Computed values

optB88-vdW run on NbCo3 (No. 186) finished: unit cell volume = 294.5 Å³, number of formula units Z = 6